Calculated properties

At the PBE+D3(BJ) level, ordered In0.5Al0.5P (space group P-4m2, tetragonal) shows a conventional cell volume of 91.94 Å³, a number of atoms in the cell of 4 and a volume per atom of 22.99 Å³.
At the r²SCAN+rVV10 level, NpCs2Se3 (space group C2/m, monoclinic) shows a conventional cell volume of 863.5 Å³ and a number of formula units Z of 4.
According to GGA-PBEsol, HfNi (space group P31m, trigonal) has a conventional cell volume (Z = 9) of 277.3 Å³.
At the SevenNet-0 (machine-learned potential) level, PtFe3SeTe3 (space group P3m1, trigonal) shows a conventional cell volume of 150.7 Å³, a number of formula units Z of 1 and a volume per atom of 18.83 Å³.
At the r²SCAN level, Sc4AsP3 (space group R-3m) shows a conventional cell volume (hexagonal axes) of 461.5 Å³, a number of formula units Z of 3 and a volume per atom of 19.23 Å³.
At the r²SCAN level, VDyO4 (space group P4/nbm, tetragonal) shows a conventional cell volume of 139.7 Å³ and a number of formula units Z of 2.
At the r²SCAN level, IrFe4 (space group I4/m, tetragonal) shows a conventional cell volume (10 atoms) of 124.4 Å³.
At the LAK level, goslarite (ZnSO4·7H2O) shows a conventional cell volume (Z = 4) of 947.2 Å³.
According to r²SCAN, Ga2Ni4ScY (space group P-6m2, hexagonal) has a conventional cell volume (8 atoms) of 122.0 Å³ and a volume per atom of 15.26 Å³.
At the GGA-PBEsol level, La4AlSbSeS (space group P-1) shows a conventional cell volume of 466.3 Å³ and a number of formula units Z of 2.
According to r²SCAN, AgRh31Mg32Si32 (space group Cm, monoclinic) has a conventional cell volume of 2951 Å³ and a number of formula units Z of 2.
According to GGA-PBE, ZrSc6As3 (space group P6_3mc, hexagonal) has a conventional cell volume of 421.8 Å³ and a number of atoms in the cell of 20.
At the r²SCAN level, green phase CuY2BaO5 shows a conventional cell volume (Z = 4) of 492.5 Å³ and a volume per atom of 13.68 Å³.
At the GGA-PBEsol level, rutile WO2 (space group P42/mnm) shows a conventional cell volume (Z = 2) of 66.01 Å³.
According to r²SCAN, Mo2TaTi (space group F-43m, cubic) has a conventional cell volume (Z = 4) of 259.4 Å³ and a volume per atom of 16.21 Å³.
According to r²SCAN, Nb4W (space group I4/m) has a conventional cell volume of 175.2 Å³ and a number of formula units Z of 2.
At the CHGNet 0.3.0 (machine-learned potential) level, NiAs-type AlAs shows a conventional cell volume (Z = 2) of 74.50 Å³.
According to r²SCAN+U, V4LiO10 (space group P1, triclinic) has a conventional cell volume of 209.8 Å³ and a number of formula units Z of 1.
According to SevenNet-0 (machine-learned potential), Na2ZnGeO4 (space group C2221) has a conventional cell volume (32 atoms) of 451.7 Å³ and a volume per atom of 14.12 Å³.
At the rVV10 level, SnHfS4 (space group P2/m, monoclinic) shows a conventional cell volume (6 atoms) of 140.1 Å³.
According to r²SCAN, KB2PO6 (space group P2_1, monoclinic) has a conventional cell volume (Z = 2) of 249.8 Å³.
According to DFT-LDA, PdNbGe (space group P6_3mc, hexagonal) has a conventional cell volume (Z = 2) of 92.61 Å³ and a volume per atom of 15.43 Å³.
At the GGA-PBEsol level, half-Heusler BiNiSc (space group F-43m, cubic) shows a conventional cell volume of 234.5 Å³, a number of formula units Z of 4 and a volume per atom of 19.54 Å³.
At the HSE level, CdSiN2 (space group I-4m2, tetragonal) shows a conventional cell volume of 156.0 Å³ and a number of atoms in the cell of 8.